cubic cobalt platinum telluride (Co2PtTe4) (Fd-3m), neutral Te_i, relative to the pure elements, supercell of 28 atoms by OFR2 (remark: doubtful: it includes the strain energy of another functional's geometry) → formation energy E_f 2.7 eV
tetragonal calcium manganese nickel arsenide (Ca2MnNi4As3) (P-4m2), neutral H_i, relative to the pure elements, supercell of 30 atoms by DFT (LDA) (remark: not the ground state; doubtful: it includes the strain energy of another functional's geometry) → formation energy E_f -0.7 eV
InAlPSb (Cm), neutral Al vacancy (site 3 of 4), 32-atom cell, from the pure elements by SCAN (remark: doubtful: it includes the strain energy of another functional's geometry) → formation energy E_f 2.9 eV
FeZrF6 (Fm-3m), neutral Zr vacancy, 32-atom cell, from the pure elements by DFT (LDA) (remark: doubtful: it includes the strain energy of another functional's geometry) → formation energy E_f 11.8 eV
monoclinic Ge6S3SeTe2 (Pm), neutral V_S (site 3 of 3), relative to the pure elements, supercell of 24 atoms by DFT (r2SCAN) (remark: doubtful: it includes the strain energy of another functional's geometry) → formation energy E_f 2.1 eV
tetragonal lanthanum rhodium zinc germanide (La2Rh4ZnGe3) (P-4m2), neutral V_La, relative to the pure elements, supercell of 30 atoms by DFT (r2SCAN) → formation energy E_f 4.3 eV
trigonal Pt-Ni-Cu-Al compound PtNiCuAl3 (P3m1), neutral Cu_Pt, relative to the pure elements, supercell of 36 atoms by r²SCAN-L (remark: doubtful: it includes the strain energy of another functional's geometry) → formation energy E_f 1.6 eV
trigonal TiMoSiC3 (P3m1), neutral V_Mo (site 2 of 2), relative to the pure elements, supercell of 48 atoms by r²SCAN+SOC (remark: doubtful: it includes the strain energy of another functional's geometry) → formation energy E_f 2.8 eV